First-principles data

Formula & Symmetry & Method & Mean electron effective mass [electron masses] \\
\hline
Cs$_3$Pb$_2$I$_2$Br$_5$ & I4/mmm & r2SCAN+rVV10 & 0.33 \\